Calculated properties

V2ZrHgO8 in #82; r2SCAN meta-GGA; magnetic moment per formula unit: 0.00 μB
Mo7Ta4B8 in #71; DFT (PBE); magnetic moment per formula unit: 0.00 μB